Formula & Space group & Case & Functional & Remark & Result \\
\hline
Hf2CuSn & P4/mmm & - & HSE12s & - & lowest optical phonon at the zone centre (negative if imaginary) 97.45 cm⁻¹ \\
Co$_{4}$V$_{3}$Ge$_{2}$Si$_{2}$ & Immm, #71 & - & MACE-MPA-0 (machine-learned potential) & - & shear modulus (Hill average) 73.35 GPa; Young's modulus (Hill average) 193.4 GPa; Poisson's ratio (Hill average) 0.319; longitudinal speed of sound in a polycrystal 6.239 km/s; transverse speed of sound in a polycrystal 3.220 km/s; elastic Debye temperature 461.4 K \\
Nb$_{3}$YS$_{6}$ & P6$_{3}$/mcm, #193 & - & DFT (r2SCAN) & without LO-TO splitting & highest zone-center phonon 426 cm-1 \\
LaNi2In & Pmma & - & DFT (r2SCAN) & - & electrons per atom (filled shells, La 5d) 2.4; band centre from the Fermi level (filled shells, La 5d) -2.51 eV; electrons per atom (filled shells, La 4f) 0.2; band centre from the Fermi level (filled shells, La 4f) -1.68 eV; electrons per atom (filled shells, Ni 3d) 8.9; band centre from the Fermi level (filled shells, Ni 3d) -1.81 eV \\
ZnCuPdZr & F$\bar{4}$3m, #216 & - & DFT (r2SCAN) & - & mean Bader basin volume (Zr) 13.4 Å³; mean Bader basin volume (Pd) 19.9 Å³; mean Bader basin volume (Cu) 15.3 Å³; mean Bader basin volume (Zn) 13.9 Å³ \\
Ga$_{3}$In$_{2}$As$_{3}$S$_{3}$ & Pmm2, #25 & - & r2SCAN+rVV10 & without LO-TO splitting & highest zone-center phonon 373 cm-1 \\
ZnHgSe$_{2}$ & I$\bar{4}$2d, #122 & nickel substituting for zinc (Ni$_{\mathrm{Zn}}$), at the allowed chemical potentials that minimize its formation energy & r2SCAN+rVV10 with HSE06 band edges & - & formation energy with Fermi level in mid gap 0.48 eV \\
ZrRb$_{2}$As$_{2}$ & Ibam, #72 & - & r2SCAN+rVV10 & - & quadrupole coupling size (Zr) 42.9 MHz; highest NQR line (Zr) 12.8 MHz; field gradient Vzz (As) 9.83 ×10²¹ V/m²; field gradient's asymmetry (As) 0.28; quadrupole coupling size (As) 73.9 MHz; highest NQR line (As) 37.4 MHz \\